First-principles data

* α-Zr(HPO$_{4}$)$_{2}$·H$_{2}$O: r2SCAN+rVV10 energy above hull 0.0 meV/atom, cohesive energy 5.22 eV/atom, density 2.92 g/cm³; vs measured: density = 2.72 g/cm³ (α)
* Na3Co(NO2)6 (R-3): r2SCAN+U energy above hull 123 meV/atom, density 2.59 g/cm³
* Rb3Tl3CdF8 (R-3m): r²SCAN energy above hull 44 meV/atom, cohesive energy 3.49 eV/atom, density 5.60 g/cm³, formation energy with spin-orbit coupling -2.343 eV/atom
* Tl$_{2}$CdSnTe$_{4}$ (I$\bar{4}$2m): r2SCAN+rVV10 energy above hull 0.0 meV/atom, cohesive energy 2.82 eV/atom, density 7.31 g/cm³, formation energy with spin-orbit coupling -0.345 eV/atom
* PdZr$_{2}$S$_{4}$ (Cm): r²SCAN energy above hull 15 meV/atom, cohesive energy 5.43 eV/atom, density 4.66 g/cm³
* HfAs$_{2}$O$_{7}$ (hafnium pyroarsenate) (C2/c): r²SCAN energy above hull 5 meV/atom, cohesive energy 5.27 eV/atom, density 5.21 g/cm³, formation energy with spin-orbit coupling -2.069 eV/atom
* NaPb$_{2}$ScO$_{6}$ (R3): r²SCAN energy above hull 32 meV/atom, cohesive energy 4.59 eV/atom, density 7.23 g/cm³, formation energy with spin-orbit coupling -1.764 eV/atom
* Ba3Hf2TiO9 (P-3m1): r²SCAN energy above hull 5 meV/atom, cohesive energy 6.84 eV/atom, density 7.64 g/cm³, formation energy with spin-orbit coupling -3.565 eV/atom
* NbO$_{2}$F (niobium dioxide fluoride) (P$\bar{1}$): r²SCAN energy above hull 95 meV/atom, cohesive energy 6.25 eV/atom, density 3.93 g/cm³; vs measured: NbO2F (cubic, Pm-3m): density = 4 g/cm³ (298 K)
* CuSe3I (R-3m): r2SCAN+rVV10 energy above hull 0.0 meV/atom, cohesive energy 2.85 eV/atom, density 5.26 g/cm³, formation energy with spin-orbit coupling -0.109 eV/atom
* Sr$_{2}$TaN$_{3}$ (Cmcm): r²SCAN energy above hull 50 meV/atom, cohesive energy 5.63 eV/atom, density 6.82 g/cm³, formation energy with spin-orbit coupling -1.305 eV/atom
* YBiMg$_{2}$O$_{6}$ (R3): r²SCAN energy above hull 25 meV/atom, cohesive energy 5.18 eV/atom, density 6.03 g/cm³, formation energy with spin-orbit coupling -2.442 eV/atom
* CaCo$_{2}$O$_{4}$ (Cmcm): r2SCAN+U energy above hull 106 meV/atom, density 5.06 g/cm³
* CuMgSi$_{4}$O$_{10}$ (P4/ncc): r2SCAN+U energy above hull 55 meV/atom, density 3.17 g/cm³
* LiIn2Br3 (Pnma): r2SCAN+rVV10 energy above hull 51 meV/atom, cohesive energy 2.92 eV/atom, density 4.36 g/cm³
* KZnSb (P6$_{3}$/mmc): r2SCAN+rVV10 energy above hull 0.0 meV/atom, cohesive energy 2.30 eV/atom, density 4.12 g/cm³, formation energy with spin-orbit coupling -0.499 eV/atom
* NaLiBrCl (P63mc): r2SCAN+rVV10 energy above hull 56 meV/atom, cohesive energy 3.29 eV/atom, density 2.54 g/cm³
* Pb4Hf2Sb2O13 (Imm2): r²SCAN energy above hull 0.0 meV/atom, cohesive energy 5.30 eV/atom, density 8.98 g/cm³, formation energy with spin-orbit coupling -2.091 eV/atom
* MgFeP$_{4}$O$_{12}$ (C2/c): r2SCAN+U energy above hull 0.0 meV/atom, density 3.05 g/cm³
* skutterudite Sn$_{3}$Ir$_{2}$Te$_{3}$: r2SCAN+rVV10 energy above hull 0.0 meV/atom, cohesive energy 4.59 eV/atom, density 9.08 g/cm³, formation energy with spin-orbit coupling -0.437 eV/atom
* Rh3SeI7 (P3m1): r2SCAN+rVV10 energy above hull 36 meV/atom, cohesive energy 3.10 eV/atom, density 6.50 g/cm³, formation energy with spin-orbit coupling -0.333 eV/atom
* wolframite-type gallium orthoniobate: r²SCAN energy above hull 0.0 meV/atom, cohesive energy 6.00 eV/atom, density 5.91 g/cm³
* K$_{3}$Sr$_{2}$PuO$_{6}$ (C2/m): r²SCAN energy above hull 0.0 meV/atom, cohesive energy 4.80 eV/atom, density 5.02 g/cm³, formation energy with spin-orbit coupling -2.623 eV/atom
* LaBi7Ti6O24 (P1): r²SCAN energy above hull 0.0 meV/atom, cohesive energy 5.53 eV/atom, density 7.69 g/cm³, formation energy with spin-orbit coupling -2.379 eV/atom
* CdZnS$_{2}$ (Cm): r²SCAN energy above hull 14 meV/atom, cohesive energy 2.99 eV/atom, density 4.51 g/cm³
* CdHF$_{3}$ (P2$_{1}$/c): r²SCAN energy above hull 21 meV/atom, cohesive energy 3.35 eV/atom, density 5.20 g/cm³
* C11H13BrN2O2 (P21): r2SCAN+rVV10 energy above hull 155 meV/atom, cohesive energy 4.81 eV/atom, density 1.69 g/cm³
* C$_{12}$H$_{13}$ClN$_{2}$O$_{4}$ (P$\bar{1}$): r2SCAN+rVV10 energy above hull 181 meV/atom, cohesive energy 4.92 eV/atom, density 1.61 g/cm³
* FrGdSe$_{2}$ (R$\bar{3}$m): r2SCAN+rVV10 energy above hull 0.0 meV/atom, density 6.68 g/cm³, formation energy with spin-orbit coupling -1.969 eV/atom
* C$_{11}$H$_{10}$ClNO$_{2}$S (P$\bar{1}$): r2SCAN+rVV10 energy above hull 278 meV/atom, cohesive energy 4.89 eV/atom, density 1.53 g/cm³
* K$_{2}$Pd(CN)$_{4}$ (potassium tetracyanopalladate) (P2$_{1}$/c): r²SCAN energy above hull 94 meV/atom, cohesive energy 5.22 eV/atom, density 2.15 g/cm³
* K$_{6}$CoS$_{4}$ (P6$_{3}$mc): r2SCAN+rVV10 energy above hull 0.0 meV/atom, cohesive energy 3.26 eV/atom, density 2.27 g/cm³